Calculated properties

calcium magnesium silicide in #62 by r²SCAN → DOS effective mass m$_{d}$* of the conduction band 1.3 m_e, conduction-band effective DOS at 300 K 3.8e+19 per cm³, spacing of the two lowest CBs 0.00 eV, hole eff. mass 0.34 m_e, m$_{h}$* (DOS) 0.44 m_e, VB effective density of states at 300 K 7.2e+18 per cm³
Ca3LaRh4Sn8 in Cm by PBEsol → V/N 22.0 Å³ per atom
HfPtS$_{4}$ in #12 by r²SCAN+D3(BJ) → ρ 6.698 g/cm³, mean nearest-neighbor separation 2.436 angstrom, cell length a 12.83 angstrom, unit-cell parameter b 3.577 angstrom, c 5.944 angstrom, cell angle beta (conventional cell) 114.2 deg
Cu$_{2}$Ga$_{2}$SeS$_{3}$ in #5 by r²SCAN → elastic stiffness C44 50.5 GPa, elastic stiffness C55 33.2 GPa, elastic stiffness C66 52.1 GPa, elastic stiffness C15 -13.2 GPa, elastic stiffness C25 0.4 GPa, elastic stiffness C35 14.6 GPa
YZr$_{4}$Zn$_{5}$ in #123 by r²SCAN → V$_{zz}$ at the Y nucleus -5.33 ×10²¹ V/m², η of the EFG at Y 0.00
trigonal selenium in #152, conduction-band electrons by r²SCAN with spin–orbit coupling (remark: The undoped crystal's own electrons and holes change the coefficient by 10 μV/K or more up to 10¹⁸ per cm³ at 900 K, and the second set's often at heavier doping and lower temperature too. Those values hang on the gap, and on giving electrons and holes the same relaxation time. r2SCAN usually makes a gap too narrow. HSE06 gives these bands a gap of 1.54 eV) → maximum power factor divided by relaxation time at 300 K 9.5 ×10¹⁰ W/(m K² s), maximum power factor divided by relaxation time at 600 K 35 ×10¹⁰ W/(m K² s), maximum power factor divided by relaxation time at 900 K 64 ×10¹⁰ W/(m K² s)
PbZnSnS$_{3}$ in #156 by PBEsol → ΔE$_{f}$ -0.48 eV per atom
quartz-type gallium arsenate by r²SCAN → ρ 4.20 g/cm³, energy relative to the most stable decomposition products -60 meV/atom, atomisation energy per atom 4.50 eV per atom [expt.: density 4.2 g/cm³ (hexagonal)]
TaMnSi in #62 by r²SCAN → V$_{zz}$ at the Ta nucleus -7.00 ×10²¹ V/m², η of the EFG at Ta 0.47, magnitude of e²qQ/h at the Ta site 536 MHz, max. NQR freq. (Ta) 112 MHz, V$_{zz}$ at the Mn nucleus -1.45 ×10²¹ V/m², η of the EFG at Mn 0.54
film of rhombohedral Bi$_{2}$Te$_{2}$S(0001) on rhombohedral KPrO$_{2}$(0001) by r²SCAN+rVV10 → interfacial work of separation 0.265 J m⁻², minimum interfacial distance 3.53 angstrom, interface dipole potential step ΔV 2.19 eV
ZrW2B4 in Immm by r²SCAN → imaginary part of the interband dielectric function at 0.5 eV 63, imaginary part of the interband dielectric function at 0.75 eV 51, imaginary part of the interband dielectric function at 1 eV 45, imaginary part of the interband dielectric function at 1.25 eV 34, imaginary part of the interband dielectric function at 1.5 eV 27, imaginary part of the interband dielectric function at 2 eV 21
lonsdaleite silicon by r²SCAN with spin–orbit coupling (remark: The undoped crystal's own electrons and holes change the coefficient by 10 μV/K or more up to 10¹⁸ per cm³ at 600 K and up to 10¹⁹ at 900 K, and the second set's often at heavier doping and lower temperature too. Those values, of which some even have their sign reversed, hang on the gap, and on giving electrons and holes the same relaxation time. r2SCAN usually makes a gap too narrow. HSE06 gives these bands a gap of 0.95 eV) → undoped Seebeck coefficient at 300 K -289 μV K⁻¹, undoped Seebeck coefficient at 600 K -187 μV K⁻¹, undoped Seebeck coefficient at 900 K -156 μV K⁻¹